DFT results

With r2SCAN+U, we obtain for manganese platinum oxide (MnPt3O6) [Cmmm] a density of 10.69 g/cm³ and an energy above competing phases of -25 meV/atom.
With r2SCAN, we obtain for intermetallic Ti2CrNi9 [P4/mmm] a nearest neighbours (Cr–Ni) of 2.51 Å, a nearest neighbours (Ni–Ni) of 2.51 Å and a nearest neighbours (Ti–Ni) of 2.51 Å.
With DD-r2SCANH with spin-orbit coupling, we obtain for Cl6Cu2Ga2Hg3S2 [P-1] a theoretical band gap of 3.2 eV.
Calculations on CaY2GaO [P4/mmm] with r2SCAN yield an absorption of a small sphere in water (400 to 700 nm) of 20 μm²/μm³ and an absorption of a small sphere in water (700 to 1350 nm) of 3.4 μm²/μm³.
Calculations on BiSBr [P21/m] (-0.8% biaxial strain in the (100) plane) with MACE-MPA-0+D3(BJ) (machine-learned potential) yield an energy relative to the unstrained cell of 0.591 meV/atom and a mean in-plane stress, positive in tension of -0.393 GPa.
With HSE06, we obtain for intermetallic ScAu4Sn [F-43m] a density of states within about 0.2 eV of the Fermi level of 0.416 states/eV per atom.
With r2SCAN, we obtain for intermetallic Y4NiZn3 [P4/mmm] a plasma frequency of 3.81 eV, a rms Fermi velocity of 4.00 ×10⁵ m/s, a resistivity times mean free path of 14.5 ×10⁻¹⁶ Ω m², a lowest plasma frequency of 3.29 eV, a highest plasma frequency of 4.05 eV and a resistivity times mean free path along best axis of 13.2 ×10⁻¹⁶ Ω m².
Calculations on intermetallic WCrRuPt [Pmmm] with r2SCAN yield a states at the Fermi level per eV per atom of its element (W 5d) of 0.42, a states at the Fermi level per eV per atom of its element (Cr 3d) of 0.65, a states at the Fermi level per eV per atom of its element (Ru 4d) of 0.43 and a states at the Fermi level per eV per atom of its element (Pt 5d) of 0.17.